Simulation summary

crystal & space group & method & result \\
\hline
tetragonal TaTlK2Te4 & I-4 & r2SCAN+rVV10 & ab-plane effective electron mass 0.82 m_0; effective mass of electrons along the crystallographic c axis 4.1 m_0 \\
fenaksite (FeNaKSi4O10) & - & r2SCAN+U & electron effective mass in a direction tilted 2 degrees from the a axis 0.52 m_0; me* at 2° from the (010) plane normal 0.54 m_0; electron effective mass me* at 10° from c 0.56 m_0 \\
monoclinic UThBa2S6 & P2_1/c & r2SCAN+rVV10 & electron effective mass in a direction tilted 4 degrees from the perpendicular to the ab plane 1.9 m_0; electron effective mass in a direction tilted 4 degrees from the a axis 5.6 m_0; b-axis electron effective mass 5.6 m_0 \\
monoclinic CoCs2TeO6 & C2/m & r2SCAN+U & effective mass of electrons along the crystallographic c axis 2.9 m_0 \\
orthorhombic Ca2SiSe4 & Ama2 & r2SCAN+rVV10 & effective mass of electrons along the crystallographic c axis 0.43 m_0; electron effective mass along the a axis 0.59 m_0; b-axis electron effective mass 0.69 m_0 \\
rhombohedral PuBe2Ba2O6 & R-3m & r²SCAN & ab-plane effective electron mass 8.3 m_0; effective mass of electrons along the crystallographic c axis 5.5 m_0 \\
Pb2Cd(BO3)2 & C2/m & r²SCAN & effective electron mass at 4° to the a* axis 0.40 m_0; electron effective mass me* at 4° from c 0.61 m_0; b-axis electron effective mass 0.69 m_0 \\
triclinic C11H8Cl2N2OS & P-1 & r2SCAN+rVV10 & effective electron mass at 10° to the a* axis 4.0 m_0; me* at 14° from [011] 14 m_0; me* at 15° from [01−1] 20 m_0 \\
C4H4O2N2 & P21/c & r2SCAN+rVV10 & electron effective mass in a direction tilted 11 degrees from the perpendicular to the ab plane 1.1 m_0; electron effective mass in a direction tilted 11 degrees from the a axis 3.4 m_0; b-axis electron effective mass 31 m_0 \\
monoclinic BiNdO4 & P2/c & r²SCAN & electron effective mass in a direction tilted 12 degrees from the a axis 0.36 m_0; electron effective mass in a direction tilted 12 degrees from the perpendicular to the ab plane 0.50 m_0; b-axis electron effective mass 0.53 m_0 \\
Sr4HgF10 & I4/m & r²SCAN & ab-plane effective electron mass 1.2 m_0; effective mass of electrons along the crystallographic c axis 0.90 m_0 \\
tetragonal CrNa2CsO4 & I-42m & r2SCAN+U & ab-plane effective electron mass 6.5 m_0; effective mass of electrons along the crystallographic c axis 3.5 m_0 \\
trigonal CoYTeO6 & P-31c & r2SCAN+U & ab-plane effective electron mass 5.1 m_0; effective mass of electrons along the crystallographic c axis 9.0 m_0 \\
monoclinic Tl3KCs2F6 & C2/m & r²SCAN & b-axis electron effective mass 0.40 m_0; electron effective mass me* at 6° from c 2.7 m_0; effective electron mass at 6° to the a* axis 5.8 m_0 \\
trigonal CaSiTeO6 & P312 & r²SCAN & ab-plane effective electron mass 0.50 m_0; effective mass of electrons along the crystallographic c axis 0.90 m_0 \\
triclinic SnBSe3 & P1 & r2SCAN+rVV10 & effective electron mass at 6° to the a* axis 0.28 m_0; electron effective mass me* at 22° from c 2.1 m_0; electron effective mass at 15° from the b axis 3.7 m_0 \\
TlBiMn2Cl8 & P-1 & r2SCAN+U+rVV10 & me* at 2° from [1−10] 1.0 m_0; me* at 8° from [11−1] 9.6 m_0; me* at 13° from [111] 16 m_0 \\
RbSH & R3m & r2SCAN+rVV10 & ab-plane effective electron mass 0.38 m_0; effective mass of electrons along the crystallographic c axis 0.40 m_0 \\
rhombohedral ScTlTe2 & R-3m & r2SCAN+rVV10 & ab-plane effective electron mass 0.59 m_0; effective mass of electrons along the crystallographic c axis 11 m_0 \\
orthorhombic AlCr3 & Immm & r²SCAN & electron effective mass along the a axis 0.55 m_0; b-axis electron effective mass 1.1 m_0; effective mass of electrons along the crystallographic c axis 1.5 m_0 \\
C14H13Cl2NO2S & P-1 & r2SCAN+rVV10 & effective electron mass at 10° to the a* axis 2.6 m_0; me* at 12° from [011] 6.5 m_0; me* at 8° from [01−1] 21 m_0 \\
triclinic BiSbCl6 & P1 & r2SCAN+rVV10 & electron effective mass in a direction tilted 4 degrees from the a axis 0.17 m_0; me* at 10° from [01−1] 2.0 m_0; me* at 25° from [111] 7.2 m_0 \\
triclinic VS2O8 & P1 & r2SCAN+U & me* at 11° from [10−1] 4.0 m_0; me* at 15° from [101] 5.2 m_0 \\
NaYCdF6 & P3 & r²SCAN & ab-plane effective electron mass 0.64 m_0; effective mass of electrons along the crystallographic c axis 0.55 m_0 \\
orthorhombic BiCs5O4F2 & Amm2 & r2SCAN+rVV10 & effective mass of electrons along the crystallographic c axis 0.91 m_0; b-axis electron effective mass 0.98 m_0; electron effective mass along the a axis 1.2 m_0 \\
monoclinic C6H8CuN6O8 & P2_1/c & r2SCAN+rVV10 & effective electron mass m*e (∥ [10−1]) 17 m_0 \\
HfNb(PO4)3 & R3c & r²SCAN & ab-plane effective electron mass 3.5 m_0; effective mass of electrons along the crystallographic c axis 3.0 m_0 \\
monoclinic ScYLi2Te4 & P2/m & r2SCAN+rVV10 & b-axis electron effective mass 0.45 m_0; effective electron mass at 8° to the a* axis 0.52 m_0; electron effective mass me* at 8° from c 0.76 m_0 \\
CsAuPSeS2 & C2/m & r2SCAN+rVV10 & b-axis electron effective mass 0.27 m_0; electron effective mass me* at 10° from c 0.45 m_0; effective electron mass at 10° to the a* axis 1.6 m_0 \\
rhombohedral YLaBa3S6 & R-3c & r2SCAN+rVV10 & ab-plane effective electron mass 5.0 m_0; effective mass of electrons along the crystallographic c axis 0.48 m_0 \\
orthorhombic CsH2PO2 & Pnma & r²SCAN & electron effective mass along the a axis 0.71 m_0; b-axis electron effective mass 2.1 m_0; effective mass of electrons along the crystallographic c axis 3.3 m_0 \\
tetragonal HgK2O2 & I4/mmm & r²SCAN & ab-plane effective electron mass 0.70 m_0; effective mass of electrons along the crystallographic c axis 12 m_0 \\